DFT results

formula, space group, functional, result
kesterite SnZnAgCuS4, -, r²SCAN, conventional cell volume 340.9 Å³; number of atoms in the cell 16
SnGe, P63mc, GGA-PBE, unit-cell volume 119.8 Å³; number of atoms in the cell 4
Zn3Au3Ag2, #99, GGA-PBEsol, unit-cell volume (Z = 1) 125.2 Å³
La2GaAl2Si3, Pm, r²SCAN, conventional cell volume 166.6 Å³; number of formula units Z 1
K3BrO, Pm-3m, r²SCAN, cell volume V 140.3 Å³; number of formula units Z 1; volume per atom 28.07 Å³
Al4Tb, #74, r²SCAN, volume of the unit cell 376.8 Å³; number of formula units Z 4
pyrophyllite dehydroxylate (Al2Si4O11), -, HSE06+D3(BJ), cell volume V 216.6 Å³; number of formula units Z 1; volume per atom 12.74 Å³
NiSn2, Fm-3m, r²SCAN, cell volume V (12 atoms) 241.9 Å³